Computed values

HgAlSCl (space group P3m1) / rVV10 / hole effective mass m_h* harmonically averaged over directions: 0.610 m_e / Voigt–Reuss–Hill shear modulus: 10.90 GPa / VRH-averaged elastic modulus E: 28.16 GPa / second-order elastic constant C11: 64.32 GPa / second-order elastic constant C12: 19.81 GPa
Cs4La3USe8 (space group R-3m) / r²SCAN+rVV10 shifted to the HSE06 gap / calculated absorption onset relative to the band gap: 0.09 eV / photon energy hν at the 10 per micron onset of direct absorption: 3.77 eV / direct absorption coefficient at 589 nm: 5.2 per μm / ideal solar cell efficiency η (thickness L = 0.5 μm, direct absorption): 29.2 %
SrMgCu2H6 (space group C2/c) / r²SCAN+SOC / SOC-induced valence-band spin splitting: 0.00 meV / valence-band spin-splitting coefficient α: 0.00 eV Å / conduction-band spin splitting: 0.00 meV / spin-splitting strength α in the conduction band: 0.00 eV Å
Cm2Ta2O7Cl2 (space group C2/m) / HSE06 / calculated E_g (direct): 4.53 eV / calculated band gap with SOC: 3.97 eV
TiCr5 (space group Cmmm) / r²SCAN / volume-normalized absorption cross section of a small nanosphere in water (400–700 nm): 9.6 μm²/μm³ / volume-normalized absorption cross section of a small nanosphere in water (700–1350 nm): 3.1 μm²/μm³
SrCa2Se3 (space group P-3m1), Se vacancy, site 1b at 0 0 0.5 / r²SCAN+rVV10 with HSE06 band edges (remark: further charges may be stable) / ZPL energy for electron capture by the +2 charge state: 1.60 eV / lattice relaxation energy for electron capture by the +2 charge state: 0.50 eV / average phonon energy for electron capture in charge state +2: 23 meV / lower bound on the Huang–Rhys factor S for electron capture in charge state +2: 21.5 / classical barrier for nonradiative electron capture in the +2 charge state: 0.61 eV / peak photon energy emitted if electron capture by the +2 charge state is radiative: 1.10 eV
CoPd (space group Pm-3m) / RPA@PBEsol (remark: doubtful: it includes the strain energy of another functional's geometry) / E_form: 0.03 eV atom⁻¹
Ag2ZrTeO6 (space group R-3), conduction electrons / HSE06+SOC / thermopower at 600 K for a doping level of 1e+18 cm⁻³: -520 μV K⁻¹ / thermopower at 600 K for a doping level of 1e+19 cm⁻³: -331 μV K⁻¹ / thermopower at 600 K for a doping level of 1e+20 cm⁻³: -184 μV K⁻¹ / thermopower at 600 K for a doping level of 1e+21 cm⁻³: -72 μV K⁻¹
Na2AuTeI6 (space group P1) / r²SCAN+rVV10 / spacing between the uppermost valence band and the next one of like spin: 0.11 eV
ordered Ga0.2Al0.8N (space group Imm2) / r²SCAN+D4 / E_form: -1.47 eV atom⁻¹
Tl3CrF6 (space group P21/c) / r²SCAN+U / Cr atomic magnetic moment μ(Cr): 2.41 Bohr magnetons
enargite-type Cu3SbS4 / r²SCAN+SOC (remark: The undoped crystal's own electrons and holes change the coefficient by 10 μV/K or more up to 10²⁰ per cm³ at 300 K, up to 10²⁰ at 600 K and up to 10²¹ at 900 K, and the second set's often at heavier doping and lower temperature too. Those values, of which some even have their sign reversed, hang on the gap, and on giving electrons and holes the same relaxation time. r2SCAN usually makes a gap too narrow. HSE06 gives these bands a gap of 0.49 eV) / c-axis electrical conductivity per relaxation time σ/τ of the undoped material at 300 K: 0.84 ×10¹⁸ per Ω m s / c-axis electrical conductivity per relaxation time σ/τ of the undoped material at 600 K: 3.3 ×10¹⁸ per Ω m s / c-axis electrical conductivity per relaxation time σ/τ of the undoped material at 900 K: 7.4 ×10¹⁸ per Ω m s
In2HfS3 (space group P21/m) / r²SCAN+rVV10 / calculated bandgap: 0.00 eV
Y6S5 (space group C2/m) / r²SCAN / average Bader volume per Y atom: 18.8 Å³ / average Bader volume per S atom: 27.1 Å³
C4H4I2ZnN2 (space group Imma) / HSE06+D3(BJ) / calculated bandgap: 2.58 eV
Tl3MoO3F3 (space group R3) / r²SCAN / energy above the ground-state hull: 0.0 meV per atom / cohesive energy E_c: 4.31 eV atom⁻¹ / density: 7.35 g/cm³ / DFT+SOC formation energy: -1.946 eV atom⁻¹
Ti2Ta2In (space group I4/mmm), wavelength: 555, thickness: 200 / PBEsol / CIELAB yellow-blue coordinate b*: 8 / metric chroma (C*): 9 / fraction of incident solar radiation absorbed by a flat surface: 40 % / visible light transmittance of a film 200 nm thick: 0.00 % / photon-energy span of the hyperbolic band: 0.00 eV / polarised reflectance contrast ΔR at 555 nm: 6 points
ZrMoO4 (space group C2/m), at 600 K / r²SCAN+U / phonon frequency below which 50% of the heat is carried for a grain size of 100 nm: 121 1/cm / phonon frequency below which 90% of the heat is carried for a grain size of 100 nm: 294 1/cm
zircon-type HfSiO4, Ta dopant on a Si site (TaSi) / HSE06 / E_ZPL (hole capture, initial charge 0): 5.18 eV / Franck–Condon shift for hole capture at charge 0: 1.27 eV / average phonon energy for hole capture in charge state 0: 71 meV / lower bound on the HR factor for hole capture at charge 0: 17.9 / classical activation energy for non-radiative capture of a hole by the defect with charge 0: 3.01 eV / PL band maximum ħω_max for radiative capture of a VBM hole in charge state 0: 3.91 eV
Mn3CrSn2(PO4)6 (space group P1) / r²SCAN+U / single-crystal elastic constant C45: 0.8 GPa / single-crystal elastic constant C46: 9.3 GPa / single-crystal elastic constant C56: 12.9 GPa
TlAgSbBr6 (space group P-31c) / r²SCAN+rVV10 / Tl-site V_zz: -0.87 ×10²¹ V/m² / electric field gradient asymmetry η at the thallium nucleus: 0.00 / Ag-site V_zz: 1.15 ×10²¹ V/m² / electric field gradient asymmetry η at the silver nucleus: 0.00 / Sb-site V_zz: 1.17 ×10²¹ V/m² / electric field gradient asymmetry η at the antimony nucleus: 0.00
LuBiO4 (space group C2/c), conduction electrons / HSE06+SOC / highest power factor normalised by the relaxation time at 300 K: 2.4 ×10¹⁰ W/(m K² s) / highest power factor normalised by the relaxation time at 600 K: 6.3 ×10¹⁰ W/(m K² s) / highest power factor normalised by the relaxation time at 900 K: 11 ×10¹⁰ W/(m K² s)
KPtN (space group P42/mmc), neutral N vacancy / r²SCAN / change in net spin moment caused by a single vacancy: 2.88 Bohr magnetons
Rh3PdSi2 (space group Pmc21) / r²SCAN / g(E_F): 0.57 per eV per atom